{"formula": "BiAlO4", "sg": "Cmmm", "xc": "r²SCAN", "electron effective mass [electron masses]": 0.18}
{"formula": "C20H15N3O2", "sg": "P-1", "xc": "r2SCAN+rVV10", "electron effective mass [electron masses]": 16.00}